Simulation summary

Crystal; Symmetry; Functional; Result
Sb3Se7Y10; C2/m; r²SCAN+rVV10; band center ε_4p − E_F of occupied Se states -5.15 eV
(N2H6)(C2O2N8); P-1; r²SCAN+SOC; "VB spin splitting 0.00 meV; α (VB spin splitting) 0.00 eV Å; spin splitting Δ_CB 0.00 meV; spin-splitting parameter α of the conduction band 0.00 eV Å"